compound	symmetry	system	method	result
AgZnAuSiTe4	I-4	-	HSE06	computed VBM–CBM gap 1.2 eV
Mg3N2	P63/mmc	-2.25% biaxial strain in the (0001) plane, other dimensions held	LDA	lowest Γ-point phonon frequency excluding acoustic modes (imaginary reported as negative) 138.5 1/cm